At the PBE+U level, Tl9GdS6 (space group I4/m, No. 87) shows a calculated E_g sampled on the k-grid (possibly larger than the full-zone gap, set to 0 when less than 0.1 eV) of 1.00 eV.